At the DFT-HSE06 level, CuInF5 (space group C2/c) shows a magnitude of the largest Cu magnetic moment within atomic spheres of 0.83 μB.